Mo4Co3Ni3 [P3m1] by optPBE-vdW → total magnetic moment per atom 0.5 Bohr magnetons per atom
BiCuW2O8 [P-1], Sn on Bi's site by HSE06 → (1-/1+) transition level above the valence band 0.91 eV, (1-/1+) transition level below the conduction band 1.44 eV
K2ThGe2O6 [C2/m] by r2SCAN → computed direct gap Eg,dir with spin-orbit coupling included 4.64 eV
CaTa2O6 [C2/m], at 600 K by r2SCAN → κL,a 3.5 W/(m·K), lattice contribution to the b-axis thermal conductivity 5.8 W/(m·K), κph ∥ c 2.5 W/(m·K)
LaMg2In3 [P63/mmc] by r2SCAN → Fermi-level DOS projected onto La 5d orbitals (per eV per La atom) 0.84, Fermi-level DOS projected onto La 4f orbitals (per eV per La atom) 0.11, Fermi-level DOS projected onto In 5s orbitals (per eV per In atom) 0.090, Fermi-level DOS projected onto In 5p orbitals (per eV per In atom) 0.45
F-43m TaRuSb(110) on I4/mmm Ba2ZrO4(001) by r2SCAN+rVV10 → work of interfacial separation 1.52 J/m2, minimum interfacial distance 1.87 Å, interface dipole potential step ΔV 4.24 eV
Cs3InAs2 [Ibam] by r2SCAN+rVV10 shifted to the HSE06 gap → computed absorption onset energy minus bandgap 0.26 eV, absorption threshold for vertical transitions at α = 10 μm⁻¹ 2.11 eV, α_dir(589 nm) 9.8 per μm, photovoltaic efficiency limit of a 0.5 μm film from direct optical transitions 25.7 %
Rb3SmSc2Te6 [C2/m] by r2SCAN+rVV10 (remark: 4f levels left out) → ΔE_hull 9 meV per atom, mass per unit volume 4.98 g/cm3